Computed values

AuS2Cl in C2221 (lattice parameters set to AuS2Br values) was studied in DSH, where its calculated VBM–CBM gap equals 2.19 eV.
Within r2SCAN+U+rVV10, Ni14O13F2 in Immm is found to have a calculated VBM–CBM gap of 3.37 eV.
Hg3BeTeS3 in R3m (-2.4% [1-100] uniaxial strain) was studied in GGA-PBEsol, where its calculated VBM–CBM gap equals 0.33 eV.
Within r2SCAN+U, Ti15InO32 in Amm2 is found to have a calculated VBM–CBM gap of 0.39 eV.
Within HSE06 hybrid DFT, AlYGeO5 in Pbam (under biaxial strain of +3% in the (010) plane) is found to have a calculated VBM–CBM gap of 5.68 eV.
Within r2SCAN meta-GGA, Zr3MgC in Pm-3m is found to have a calculated VBM–CBM gap of 0.00 eV.
Within DSH, Sc2SbAsO6 in R3m ((10-10)-plane biaxial strain: +1.6%, cell clamped out of plane) is found to have a calculated VBM–CBM gap of 6.25 eV.
pyrite-type RuS2 in Pa-3 was studied in DD-r2SCANH with spin-orbit coupling, where its calculated VBM–CBM gap equals 1.31 eV. Experimentally, it has a band gap of 1.3 eV (pyrite, indirect, approximate, optical absorption).
Within r2SCAN meta-GGA, TiVCr2N4 in P2/m is found to have a calculated VBM–CBM gap of 0.00 eV.
Within HSE06 hybrid DFT, SnInS2Br in P21/m is found to have a calculated VBM–CBM gap of 1.96 eV.
Within r2SCAN meta-GGA, Ru3FeLa2 in R-3m is found to have a calculated VBM–CBM gap of 0.00 eV.
Within r2SCAN+rVV10, GaPtV in P63/mmc (remark: not the ground state; doubtful) is found to have a calculated VBM–CBM gap of 0.00 eV.